## theta-Al2O3, Mg substituting for Al adjacent to H at an interstitial site
HSE06 results
transition level above valence band (+1/0): 0.16 eV
transition level below conduction band (+1/0): 6.41 eV
transition level above valence band (0/-2): 4.97 eV
transition level below conduction band (0/-2): 1.60 eV

## LaAsO4 (I41/a, No. 88), Zr substituting for La
HSE06 results
transition level above valence band (+1/-1): 4.05 eV
transition level below conduction band (+1/-1): 2.23 eV

## polar orthorhombic ZrO2, Ni at an interstitial site
HSE06 results
transition level above valence band (+1/0): 4.30 eV
transition level below conduction band (+1/0): 1.21 eV
transition level above valence band (0/-2): 4.73 eV
transition level below conduction band (0/-2): 0.78 eV

## Mg2PN3 (Cmc21, No. 36), N vacancy, at (0.14, 0.2, 0.55) on the 8b Wyckoff position
HSE06 results
remark: further charges may be stable
transition level above valence band (-1/-2): 4.66 eV
transition level below conduction band (-1/-2): 0.41 eV
transition level above valence band (-2/-3): 4.69 eV
transition level below conduction band (-2/-3): 0.37 eV

## RbIn5S8 (C2/m, No. 12), S self-interstitial
r2SCAN with HSE06 band edges results
remark: further charges may be stable
transition level above valence band (+4/+2): 0.34 eV
transition level below conduction band (+4/+2): 1.99 eV
transition level above valence band (+2/0): 1.15 eV
transition level below conduction band (+2/0): 1.18 eV

## Al8SbAs7 (F-43m, No. 216), Sb antisite on the Al site, 16e site (0.62, 0.62, 0.62)
r2SCAN with HSE06 band edges results
remark: further charges may be stable
transition level above valence band (+2/+1): 0.51 eV
transition level below conduction band (+2/+1): 1.15 eV
transition level above valence band (+1/0): 1.02 eV
transition level below conduction band (+1/0): 0.63 eV

## NaLaGa4S8 (Fddd), Ga on La's site, site 8b at 0.12 0.12 0.62
r2SCAN with HSE06 band edges results
remark: further charges may be stable
transition level above valence band (-1/-2): 1.81 eV
transition level below conduction band (-1/-2): 1.41 eV

## Ca3AlP3 (Pnma, No. 62), P vacancy, 4c position, (x, y, z) = (0.24, 0.25, 0.63)
DD-RSH-CAM results
remark: further charges may be stable
transition level above valence band (+3/+2): 0.37 eV
transition level below conduction band (+3/+2): 1.36 eV
transition level above valence band (+2/+1): 0.59 eV
transition level below conduction band (+2/+1): 1.15 eV
transition level above valence band (+1/0): 1.71 eV
transition level below conduction band (+1/0): 0.02 eV

## KNaNdTaO5 (P4/nmm, No. 129), N substituting for O, 2c position, (x, y, z) = (0.25, 0.25, 0.97)
HSE06 results
remark: 4f levels left out
transition level above valence band (0/-1): 1.88 eV
transition level below conduction band (0/-1): 3.09 eV

## Li8N2Te (I41md, No. 109), F substituting for Te
HSE06 results
transition level above valence band (+1/0): 1.70 eV
transition level below conduction band (+1/0): 1.68 eV
transition level above valence band (0/-1): 2.29 eV
transition level below conduction band (0/-1): 1.10 eV

## Ba2YAlSe5 (P-1, No. 2), N substituting for Se, lattice site 2i, frac. coords [0.21, 0.41, 0.93]
HSE06 results
transition level above valence band (+1/-1): 0.86 eV
transition level below conduction band (+1/-1): 1.67 eV

## titanite-type CaAlTaO5, Mn substituting for Ta
r2SCAN with HSE06 band edges results
transition level above valence band (-1/-2): 3.85 eV
transition level below conduction band (-1/-2): 1.70 eV

## tetradymite-type Bi2Te2Se, Te vacancy
r2SCAN+rVV10 with HSE06 band edges results
remark: further charges may be stable
transition level above valence band (+2/0): 0.53 eV
transition level below conduction band (+2/0): 0.18 eV

## post-perovskite MgGeO3 (Cmcm, No. 63), Cr substituting for Mg
r2SCAN with HSE06 band edges results
remark: further charges may be stable
transition level above valence band (+3/+2): 0.49 eV
transition level below conduction band (+3/+2): 4.24 eV
transition level above valence band (+2/+1): 0.98 eV
transition level below conduction band (+2/+1): 3.75 eV
transition level above valence band (+1/0): 3.94 eV
transition level below conduction band (+1/0): 0.79 eV

## non-crystalline Hf2Si2N2O5, Ag at an interstitial site, site-averaged
HSE06 results
remark: this method failed its lab check in oxides; a learned potential made the glass
transition level above valence band (+1/0): 3.37 eV
transition level below conduction band (+1/0): 1.02 eV
transition level above valence band (0/-1): 3.36 eV
transition level below conduction band (0/-1): 1.02 eV
transition level above valence band (+1/-1): 3.36 eV
transition level below conduction band (+1/-1): 1.02 eV

## BaTi4O9 (Pmmn, No. 59), F substituting for O, 4e site (0.25, 0.6, 0.94)
r2SCAN with HSE06 band edges results
remark: further charges may be stable
transition level above valence band (+1/0): 3.78 eV
transition level below conduction band (+1/0): 0.65 eV